Calculated properties

MoGa$_2$MnO$_6$ in C2/c, monoclinic, evaluated at temperature T = 600 K | r²SCAN+U | 3rd-order/2nd-order force ratio in percent for thermal displacements with classical statistics 23 | percent of heat-carrying phonon scattering due to four-phonon processes 8 | percentage of κ$_{lat}$ carried by phonon coherences 12
SnBeP$_2$ in I-42d, tetragonal, evaluated at temperature T = 600 K | r2SCAN | 3rd-order/2nd-order force ratio in percent for thermal displacements with classical statistics 22 | percent of heat-carrying phonon scattering due to four-phonon processes 15 | percentage of κ$_{lat}$ carried by phonon coherences 1